Simulation summary

- RbYIn2I6 [R3, #146]: DFT-PBEsol conventional cell volume (hexagonal axes) 1360 Å³, number of formula units Z 3
- TiTaSi [Pnma, #62]: AM05 conventional cell volume (12 atoms) 190.8 Å³